DFT results

monoclinic Sr2Bi2O2Te3 [C2/m, No. 12] was studied in r2SCAN and r2SCAN+rVV10, where its low-frequency dielectric constant equals 38.6.

amorphous As22Te78 was studied in r2SCAN+rVV10 (remark: a learned potential made the glass), where its mass density (ρ) equals 5.543 g cm⁻³, its mean coordination number ⟨r⟩ equals 2.37, its average bond distance equals 2.746 Å and its per-atom formation energy equals 0.125 eV per atom.

Within r2SCAN+Gutzwiller, trigonal Ti3TaIn2C2 [P3m1, No. 156] is found to have a mass enhancement in the Gutzwiller approximation of 1.05 and an RMS local magnetic moment along one axis on the most magnetic site (Gutzwiller approximation) of 1.50 μB.

orthorhombic Zr2Co3Si4 [Cmce, No. 64] was studied in r2SCAN, where its calculated energy gap equals 0.00 eV.

monoclinic SiSe3 [P21/c, No. 14] was studied in r2SCAN+rVV10, where its formation enthalpy equals -0.33 eV per atom.

Within r2SCAN with HSE06 band edges, Dy_{i} in monoclinic Dy2OS2 [P21/c, No. 14] (remark: further charges may be stable; 4f levels left out) is found to have a trap level Et − Ev (+3/+2) of 2.17 eV, a trap depth Ec − Et (+3/+2) of 1.37 eV, a trap level Et − Ev (+2/0) of 2.53 eV and a trap depth Ec − Et (+2/0) of 1.02 eV.

Within r2SCAN+rVV10, amorphous Al24.3Zn15.8Si2.6O57.4 (remark: a learned potential made the glass) is found to have a Cahill-Pohl lower limit to the thermal conductivity at 300 K of 1.2 W/m-K, a high-temperature minimum thermal conductivity (Cahill model) of 1.5 W/m-K, a vL of 6.57 km s⁻¹ and a shear wave velocity of 3.49 km s⁻¹.

hcp Er(0001) on a hexagonal Ba4Ta2O9(0001) substrate was studied in r2SCAN+rVV10 (remark: this method failed a lab check: work of separation), where its work of interfacial separation equals 1.04 J m-2.

Within r2SCAN, La2Rh4CuGa3 [P-4m2] is found to have an absorption cross section per particle volume (C_abs/V) for a small sphere immersed in water, 400 to 700 nm of 15 μm²/μm³ and an absorption cross section per particle volume (C_abs/V) for a small sphere immersed in water, 700 to 1350 nm of 4.9 μm²/μm³.

Rb3UPu3S8 [R-3m] was studied in HSE06, where its calculated energy gap equals 2.22 eV.

Within r2SCAN+rVV10, orthorhombic PtSi(011) on a trigonal SrMg2N2(10-11) substrate (remark: this method failed a lab check: work of separation) is found to have a work of interfacial separation of 2.05 J m-2.

CuIn2GeO6 [Pnma] was studied in PET-OMat, harmonic, on a structure that the potential relaxed and DFT didn't, where its minimum optical mode frequency at Γ from a machine-learning force field (MLFF, imaginary modes negative) equals 9 cm⁻¹, its highest Γ-point phonon frequency without LO-TO splitting (machine-learning potential) equals 702 cm⁻¹, its lowest phonon frequency at cell-doubling wavevectors from a machine-learning potential (negative if imaginary) equals -34 cm⁻¹, its most negative phonon frequency (MLIP, 0 if no imaginary modes) equals -34 cm⁻¹ and its highest phonon wavenumber calculated with a machine-learning force field equals 704 cm⁻¹.